Simulation summary

Q: What does r2SCAN + spin-orbit coupling give for MnCo2Al4 [R-3m]?
A: The Co orbital magnetic moment (spin quantization axis along c) is 0.012 μB and the μ_orb of Co (spins ∥ a) is 0.014 μB.

Task: estimate the r2SCAN + spin-orbit coupling result for Rb2MnFeH6 [P-3m1].
Answer: Mn orbital magnetic moment (spin quantization axis along c) -0.005 μB, Fe orbital magnetic moment (spin quantization axis along c) 0.005 μB, μ_orb of Mn (spins ∥ a) 0.006 μB and μ_orb of Fe (spins ∥ a) 0.009 μB

Q: What does r2SCAN + spin-orbit coupling give for YFeGe2 [Pnma]?
A: The orbital moment μL of Fe for b-axis magnetisation is 0.073 μB and the Fe orbital magnetic moment (spin quantization axis along c) is 0.065 μB.

Task: estimate the r2SCAN + spin-orbit coupling result for Y4CoIn3 [P4/mmm].
Answer: Co orbital magnetic moment (spin quantization axis along c) 0.057 μB and μ_orb of Co (spins ∥ a) 0.065 μB

Task: estimate the r2SCAN + spin-orbit coupling result for VNi14Pt [P4/mmm].
Answer: V orbital magnetic moment (spin quantization axis along c) -0.019 μB and V orbital moment for magnetization along [110] -0.002 μB

Q: What does r2SCAN + spin-orbit coupling give for VCoNiPt [Pmmm]?
A: The orbital moment μL of Pt for b-axis magnetisation is 0.039 μB.

Q: What does r2SCAN + spin-orbit coupling give for Ta2CoNiIr2Zn2 [P-4m2]?
A: The Co orbital magnetic moment (spin quantization axis along c) is 0.051 μB and the μ_orb of Co (spins ∥ a) is 0.053 μB.

Task: estimate the r2SCAN + spin-orbit coupling result for NbVPd2 [P4/mmm].
Answer: V orbital magnetic moment (spin quantization axis along c) -0.014 μB

Q: What does r2SCAN + spin-orbit coupling give for ZrMnP [P-62m]?
A: The orbital moment μL of Zr for b-axis magnetisation is -0.002 μB and the Zr orbital magnetic moment (spin quantization axis along c) is -0.004 μB.

Q: What does r2SCAN + spin-orbit coupling give for Fr2NaGdBr6 [Fm-3m]?
A: The μ_orb of Gd (spins ∥ a) is 0.016 μB.

Task: estimate the r2SCAN + spin-orbit coupling result for Ni2RhGe [P4/mmm].
Answer: Ni orbital magnetic moment (spin quantization axis along c) 0.027 μB, Rh orbital magnetic moment (spin quantization axis along c) 0.006 μB, μ_orb of Ni (spins ∥ a) 0.023 μB and μ_orb of Rh (spins ∥ a) 0.005 μB

Q: What does r2SCAN + spin-orbit coupling give for Sc2FeAu [P4/mmm]?
A: The Au orbital magnetic moment (spin quantization axis along c) is 0.008 μB and the μ_orb of Au (spins ∥ a) is 0.016 μB.